DFT results

Task: estimate the GGA-PBEsol result for Fe₆AlGe (P4/mmm, No. 123).
Answer: mean spin polarisation of the phonon-limited current 40 %, phonon-limited current spin polarization P, maximized over direction 40 %, unsigned mean current spin polarisation with phonon scattering alone 40 % and e-ph-limited resistivity at 300 K, minimised over current direction 17.64 μΩ cm